Calculated properties

| Compound | Space group | Case | Theory | Remark | Result |
|---|---|---|---|---|---|
| RbKZrF6 | P312 | - | HSE06+BSE | - | binding energy of the lowest direct exciton 3.914 eV; energy of the lowest bright exciton 6.150 eV; refractive index at 589 nm with excitons 1.466 |
| Y2Cu2O5 | Pnma | - | r²SCAN | - | rms displacement at 298 K (Y, a) 0.064 Å; rms displacement at 298 K (Y, b) 0.077 Å; rms displacement at 298 K (Y, c) 0.065 Å; rms displacement at 298 K (Cu, a) 0.093 Å; rms displacement at 298 K (Cu, b) 0.063 Å; rms displacement at 298 K (Cu, c) 0.095 Å |
| SrCaAu2Bi2 | P-3m1 | - | HSE | - | calculated band gap 0.0 eV |
| P63mc GaN(11-20) on Pnna BiNbO4(010) | - | - | r2SCAN+rVV10 with HSE06 band edges | - | valence offset (film less substrate) 1.52 eV |
| Ba2RhRuO6 | C2/m | - | r²SCAN | - | states at the Fermi level per eV per atom of its element (Ba 5d) 0.009; states at the Fermi level per eV per atom of its element (Rh 4d) 0.36; states at the Fermi level per eV per atom of its element (Ru 4d) 0.19; states at the Fermi level per eV per atom of its element (O 2p) 0.061 |
| FeTe2O5 | Pna21 | - | r2SCAN+U | - | bulk modulus 64 GPa |
| Pr2MgNi2 | P4/mbm | - | r²SCAN | - | mean Bader charge (Pr) 1.14 e; mean Bader charge (Mg) 0.78 e; mean Bader charge (Ni) -1.53 e |
| Li2CuCl4 | C2/m | - | r2SCAN shifted to the HSE06 gap | - | onset of direct absorption at 1 per μm 3.10 eV; calculated onset above band gap 0.12 eV; onset of direct absorption at 10 per μm 3.29 eV; direct absorption at 589 nm 0.00 per μm; efficiency of an ideal solar cell 0.5 μm thick by direct absorption 3.3 % |
| Sc4MgPdCu2 | R-3m | - | r²SCAN | - | unscreened plasma energy of free electrons 3.88 eV; least unscreened plasma energy over polarisations 3.35 eV; lowest plasmon 12.74 eV; plasmonic quality −ε1/ε2 at 633 nm 0.17; sunlight absorbed by an opaque piece 42 %; daylight through a 10 nm film 38 % |
| Ag3NbS4 | P-43m | absolute temperature 300 K | r2SCAN+rVV10 | - | frequency below which heat is carried in 100 nm grains (50%) 25 cm-1; frequency below which heat is carried in 100 nm grains (90%) 53 cm-1 |
| BaGeB2Se6 | P1 | - | r²SCAN | - | strongest Raman line 217 cm-1; strongest Raman line percent of area 27; strongest Raman line efficiency 3000 ×10⁻⁹ per cm per sr; total Raman efficiency 11000 ×10⁻⁹ per cm per sr; mean electronic permittivity 6.81 |
| Rb2CdFCl3 | Immm | (010)-oriented surface, 12.9 Å slab | HSE | - | calculated band gap 4.8 eV |
| Au2AgGa | P4/mmm | - | GGA-PBEsol | - | energy of formation -0.1 eV per atom |
| SrMgGe | Pnma | Ge interstitial (Ge_i) | r2SCAN with HSE06 band edges | - | unpaired electrons (charge 0) 2 |
| Y2TeSe2 | Immm | Br on Se's site | HSE | - | transition level above valence band (+1/0) 2.11 eV; transition level below conduction band (+1/0) 0.03 eV |
| ordered Ga0.75Al0.25P | P-43m | Ga interstitial (Ga_i) | r2SCAN with HSE06 band edges | further charges may be stable | transition level above valence band (+1/0) 2.25 eV; transition level below conduction band (+1/0) 0.04 eV |
| ordered Mg0.8Cd0.2Se | Cmc2_1 | - | r2SCAN+rVV10 | - | density 3.79 g/cm³; energy above competing phases 17 meV/atom; cohesive energy 3.52 eV/atom |
| LaY3Mo4O14 | P-1 | - | r2SCAN+U | - | elastic constant (C11) 310 GPa; elastic constant (C12) 131 GPa; elastic constant (C13) 131 GPa; elastic constant (C22) 329 GPa; elastic constant (C23) 129 GPa; elastic constant (C33) 307 GPa |
| BaPtSi3 | I4mm | - | r²SCAN | - | resistivity at 300 K 26 μΩ cm |
| Pd8CuGa2 | Immm | - | r²SCAN | - | states at the Fermi level per eV per atom of its element (Pd 4d) 0.51; states at the Fermi level per eV per atom of its element (Cu 3d) 0.27; states at the Fermi level per eV per atom of its element (Ga 4s) 0.095; states at the Fermi level per eV per atom of its element (Ga 4p) 0.33 |
| KNO3 | R3m | - | r2SCAN shifted to the HSE06 gap | - | onset of direct absorption at 1 per μm 6.53 eV; calculated onset above band gap 1.41 eV; onset of direct absorption at 10 per μm 6.58 eV; direct absorption at 589 nm 0.00 per μm; efficiency of an ideal solar cell 0.5 μm thick by direct absorption 0.0 % |
| TaMo3B2C2 | Amm2 | (100)-oriented surface, outermost layer TaMoBC, subsurface Mo2BC and, on the other side, outermost layer Mo2BC, subsurface TaMoBC | r²SCAN | - | mean surface energy 3.39 J/m²; mean tensile surface stress averaged over directions 1.7 N/m |
| Be2Zn3CdSe4Te2 | P1 | - | r²SCAN | - | density 5.290 g/cm³; mean distance to the nearest neighbour 2.373 Å; lattice constant a 6.988 Å; lattice constant b 7.019 Å; lattice constant c 7.022 Å; mean distance from the Be site to its 4 nearest neighbours 2.341 Å |
| CdS | C2 | - | rVV10 | - | highest zone-centre vibration of the computed cell 292.1 cm⁻¹ |
| Sr2SiS4 | P2_1 | temperature: 300 | Boltzmann equation in r2SCAN+rVV10 | - | mean lattice thermal conductivity at 300 K by the Boltzmann equation in r2SCAN 0.66 W/(m K); lattice thermal conductivity in its worst direction at 300 K by the Boltzmann equation in r2SCAN 0.52 W/(m K); ratio of the best direction's lattice thermal conductivity to the worst's at 300 K by the Boltzmann equation in r2SCAN 1.50; mean width of the phonons, as a share of their frequency, at 300 K by the Boltzmann equation in r2SCAN 6.95 %; share of the lattice thermal conductivity that is tunnelling between modes at 300 K by the Boltzmann equation in r2SCAN 32.04 % |
| MoFeAs2 | Pmc21 | - | r2SCAN with spin–orbit coupling | - | magnetic anisotropy constant 0.71 MJ/m³; magnetic anisotropy energy 0.27 meV per magnetic atom; magnetic anisotropy field 4.0 T; magnetic hardness parameter 2.12; bound on the energy product 39 kJ/m³; spin magnetisation 0.45 T |
| AlTa6C3S6 | C2/m | - | r²SCAN | - | volume 15 Å³ per atom |
| amorphous Fe59B32Co9 | - | - | r²SCAN | a learned potential made the glass | harmonic heat capacity (500 K) 0.549 J/(g K); harmonic heat capacity (600 K) 0.562 J/(g K) |
| cubic BN(110)/Y3TaO7(010) interface | - | - | r2SCAN+rVV10 | - | work of separation 1.20 J/m²; shortest distance across 1.40 Å; interface dipole 0.58 eV |
| Li3Cu2O4 | C2/m | - | r²SCAN | - | elastic constant (C46) -14.1 GPa |
| BiZn2VO6 | P-1 | (010)-oriented surface, outermost layer ZnO, subsurface O, from the bulk band edges | r²SCAN | - | surface ionization energy 6.7 eV |
| Sr2PdPt2 | Immm | - | r²SCAN | - | resistivity rise at 300 K 0.34 % per K; resistivity at 77 K 4.7 μΩ cm; resistivity of 8nm wire along best of three axes at 300 K 35 μΩ cm; current weighted mean free path at 300 K 16 nm; Drude lifetime at 300 K 20 fs; electronic thermal conductivity by Wiedemann Franz at 300 K 32 W/(m K) |